First-principles data

compound; space group; functional; result
Mn3ScO6; #1; DFT (r2SCAN); unit cell volume (Z = 2) 209.2 Å³
Y5Ru2Bi; #140; DFT (r2SCAN); volume of the conventional unit cell (32 atoms) 826.2 Å³
Mg2CuAs2; #156; DFT (r2SCAN); "cell volume 95.25 Å³; number of atoms in the cell 5"
ScRuZn; #74; DFT (r2SCAN); "unit cell volume 193.4 Å³; number of formula units Z 4"
B3As2Sb; #44; PET-MAD-S 1.6 (machine-learned potential); unit cell volume (Z = 2) 180.9 Å³
La5Bi4Sb; Immm; DFT (r2SCAN); "unit cell volume (20 atoms) 731.2 Å³; volume per atom 36.56 Å³"
Ti2GeN; #194; r2SCAN+SOC; "unit-cell volume 102.0 Å³; number of atoms in the cell 8"
Mg4TaNbN6; #8; DFT (r2SCAN); "unit cell volume 315.9 Å³; number of formula units Z 2"
OsBr3; P63/mcm; r2SCAN+D3; unit cell volume (Z = 2) 212.9 Å³
CdIn2Ge2; #141; DFT (PBE); cell volume (Z = 4) 511.1 Å³
CoIrNiSi6; #156; DFT (r2SCAN); "volume of the conventional unit cell (9 atoms) 121.8 Å³; volume per atom 13.53 Å³"
HgZnSe2; #31; r2SCAN+rVV10; "unit cell volume 203.7 Å³; number of formula units Z 2; volume per atom 25.46 Å³"
Eu2Co4GeP3; #99; DFT (r2SCAN); "unit-cell volume 153.4 Å³; number of formula units Z 1; volume per atom 15.34 Å³"
ScGeAsO6; #149; r2SCAN+rVV10; unit cell volume (9 atoms) 91.71 Å³
ZrAuCu4; P6/mmm; SevenNet-l3i5 (machine-learned potential); unit-cell volume (Z = 1) 89.83 Å³
KIr2SnSb; P4/nmm; DFT (r2SCAN); cell volume (Z = 2) 257.0 Å³
VF3; #167; r2SCAN+U+rVV10; unit cell volume (hexagonal axes, 24 atoms) 285.8 Å³
CsGaGeO4; P63; r2SCAN+rVV10; unit cell volume (Z = 2) 240.9 Å³
NiCu7; #12; DFT (PBEsol); conventional cell volume (16 atoms) 180.4 Å³
CdSnO3; #161; SevenNet-0 (machine-learned potential); "conventional cell volume (hexagonal axes) 390.7 Å³; number of formula units Z 6"
Ge3Si; #186; DFT (PBEsol); "unit cell volume 177.2 Å³; number of formula units Z 2"
Bi12O16(AsO4); #197; DFT (r2SCAN); "unit-cell volume 1084 Å³; number of atoms in the cell 66"
La3ZnGa2; #123; PET-MAD-S 1.6 (machine-learned potential); "unit cell volume 160.2 Å³; number of atoms in the cell 6"
FeGa3; #136; PET-OMAD-S+D3(BJ) (machine-learned potential); "unit cell volume 238.5 Å³; number of formula units Z 4; volume per atom 14.90 Å³"
RbKZn2Sb2; #164; PET-OMAD-S (machine-learned potential); "unit-cell volume 188.8 Å³; number of formula units Z 1"
Ba2CuH5; Ama2; r2SCAN+rVV10; "cell volume (Z = 4) 515.2 Å³; volume per atom 16.10 Å³"
L12 Ag3Au; -; EAM (force field); unit-cell volume (4 atoms) 67.25 Å³
Ba2OTe; P4/nmm; hybrid DFT (HSE06); "unit-cell volume (8 atoms) 257.0 Å³; volume per atom 32.12 Å³"
C16H12N2S3; #2; r2SCAN+rVV10; "conventional cell volume 710.2 Å³; number of atoms in the cell 66"
La4Ni4As2SbP; #44; DFT (PBEsol); "unit-cell volume 487.3 Å³; number of formula units Z 2"
Ca2PbSnO6; #123; DFT (PBEsol); "cell volume 138.8 Å³; number of formula units Z 1"
HfZr3Ga4; #8; DFT (r2SCAN); "cell volume 304.6 Å³; number of formula units Z 2"